compound, space group, method, result
YMg3Co, P21/m, r²SCAN, resistivity times mean free path along worst axis 37.0 ×10⁻¹⁶ Ω m²
La3YGe2C, Immm, r²SCAN, resistivity times mean free path along worst axis 146 ×10⁻¹⁶ Ω m²
Ta2Nb3Fe, Cmmm, r²SCAN, resistivity times mean free path along worst axis 13.9 ×10⁻¹⁶ Ω m²
Sn3P4, R-3m, r2SCAN+rVV10, resistivity times mean free path along worst axis 45.2 ×10⁻¹⁶ Ω m²
Pd7Mn, "Cmmm, orthorhombic", r²SCAN, resistivity times mean free path along worst axis 12.2 ×10⁻¹⁶ Ω m²; spin polarisation of current 44 %
RhVB3, "Cmcm, orthorhombic", r²SCAN, resistivity times mean free path along worst axis 28.6 ×10⁻¹⁶ Ω m²
Tc3Np2Ge4, "P21/c, monoclinic", r²SCAN, resistivity times mean free path along worst axis 46.3 ×10⁻¹⁶ Ω m²; spin polarisation of current 12 %
LaSr8, "I4/mmm, tetragonal", r²SCAN, resistivity times mean free path along worst axis 51.3 ×10⁻¹⁶ Ω m²; spin polarisation of current -44 %
In3Cu3Mg2, "P63/mcm, hexagonal", r²SCAN, resistivity times mean free path along worst axis 13.9 ×10⁻¹⁶ Ω m²
Zn3PdSr2, "Fmmm, orthorhombic", r²SCAN, resistivity times mean free path along worst axis 26.1 ×10⁻¹⁶ Ω m²
Ru5Sc6Si, "Cmmm, orthorhombic", r²SCAN, resistivity times mean free path along worst axis 17.1 ×10⁻¹⁶ Ω m²
Ga2Cu4Mg3, "C2/m, monoclinic", r²SCAN, resistivity times mean free path along worst axis 18.8 ×10⁻¹⁶ Ω m²
PtCu6Au5, Immm, r²SCAN, resistivity times mean free path along worst axis 13.4 ×10⁻¹⁶ Ω m²
Au2PdSr2Ba2, "C2/m, monoclinic", r²SCAN, resistivity times mean free path along worst axis 39.1 ×10⁻¹⁶ Ω m²
RhZr5Sb3, "P63/mcm, hexagonal", r²SCAN, resistivity times mean free path along worst axis 26.2 ×10⁻¹⁶ Ω m²
PtPd5, "C2/m, monoclinic", r²SCAN, resistivity times mean free path along worst axis 7.12 ×10⁻¹⁶ Ω m²; spin polarisation of current -7 %
Nb5Se2S2, C2/m, r²SCAN, resistivity times mean free path along worst axis 27.0 ×10⁻¹⁶ Ω m²
Sn3Ir4ScSr2, "P-4m2, tetragonal", r²SCAN, resistivity times mean free path along worst axis 38.5 ×10⁻¹⁶ Ω m²
FeCo3Si4, R3, r²SCAN, resistivity times mean free path along worst axis 284 ×10⁻¹⁶ Ω m²
Zr5TaN6, C2/m, r²SCAN, resistivity times mean free path along worst axis 7.47 ×10⁻¹⁶ Ω m²
Ga10Ru3Yb2, "P4/mbm, tetragonal", r²SCAN, resistivity times mean free path along worst axis 44.3 ×10⁻¹⁶ Ω m²
Ca3RhN3, P63/m, r²SCAN, resistivity times mean free path along worst axis 90.6 ×10⁻¹⁶ Ω m²
CoLa3Te, "P63/m, hexagonal", r2SCAN+rVV10, resistivity times mean free path along worst axis 53.1 ×10⁻¹⁶ Ω m²; spin polarisation of current 22 %
Zr2UTl2Se6, "C2/m, monoclinic", r2SCAN+rVV10, resistivity times mean free path along worst axis 251 ×10⁻¹⁶ Ω m²; spin polarisation of current 60 %